SrCaGe (space group P-62m) by r²SCAN => principal EFG component Vzz at the Sr site 6.81 ×10²¹ V/m², asymmetry parameter η of the Sr EFG tensor 0.13, magnitude of CQ(Sr) 50.2 MHz, highest zero-field quadrupole resonance frequency of the Sr nuclei 8.36 MHz, principal EFG component Vzz at the Ca site 1.42 ×10²¹ V/m², asymmetry parameter η of the Ca EFG tensor 0.28